We ran r2SCAN+D4 on P₁₅S₂ (space group Pc, monoclinic) and found that its E_exf is 18.7 meV/Å².
We ran DFT (r2SCAN) on LaNi₉Si₃ (space group C2/m, monoclinic) and found that its unscreened intraband plasma energy is 2.66 eV, its smallest principal Drude plasma energy ħω_p is 2.44 eV, its lowest bulk plasmon energy is 15.61 eV, its LSPR quality factor −ε′/ε″ (λ = 633 nm) is 0.25, its absorptance averaged over the solar spectrum in the opaque limit is 38 % and its visible light transmission (VLT) through a 10 nm film is 24 %.
We ran r2SCAN+rVV10 on the Ta (110)/CoSi₂ (111) interface and found that its work of separation (WoS) is 4.38 J m-2, its minimum atom–atom distance between film and substrate is 2.44 Å and its contact potential difference V_CPD is -0.25 eV.
When Nb2Mn3Fe (space group C2) is calculated with DFT (r2SCAN) (remark: metallic, and in good metals electrons carry most of the heat), the Pugh's ductility index (B/G) is 1.41, the longitudinal sound velocity is 5.58 km s⁻¹, the transverse sound velocity is 3.37 km s⁻¹, the Debye-averaged speed of sound is 3.72 km s⁻¹, the Θ_D is 457 K and the minimum phonon thermal conductivity is 1.2 W/m·K.
We ran hybrid DFT (HSE06) on Cl₈CsHg₂Pu (space group P1̄, triclinic) and found that its theoretical direct band gap is 2.84 eV.
When GaAs3O9 (space group Cc) is calculated with DFT (r2SCAN), the electron Fröhlich parameter α_e is 1.91, the electron polaron binding energy is 127 meV, the electron polaron effective mass is 0.69 m0, the Fröhlich polaron coupling constant for holes is 6.16 and the average ħω_LO is 65 meV.
When P2O5 (space group Fdd2) is calculated with DFT (r2SCAN), the elastic modulus c44 is 8.3 GPa, the elastic modulus c55 is 40.0 GPa and the elastic modulus c66 is 39.1 GPa.
We ran r2SCAN + spin-orbit coupling on holes in SnP2O7 (space group P-1) (remark: The holes are so heavy that they may hop rather than move in bands, which the calculation assumes) and found that its Seebeck coefficient at 900 K and a carrier concentration of 1e+18 cm⁻³ is 858 μV K⁻¹, its Seebeck coefficient at 900 K and a carrier concentration of 1e+19 cm⁻³ is 660 μV K⁻¹, its Seebeck coefficient at 900 K and a carrier concentration of 1e+20 cm⁻³ is 461 μV K⁻¹ and its Seebeck coefficient at 900 K and a carrier concentration of 1e+21 cm⁻³ is 264 μV K⁻¹.